We ran r²SCAN on Y2MoMnSi2C in Cm and found that its shear modulus is 71.6 GPa, its Young's modulus is 179 GPa, its Poisson ratio is 0.25, its density is 5.55 g/cm³, its hydrostatic bulk modulus is 117 GPa and its universal anisotropy index is 0.67.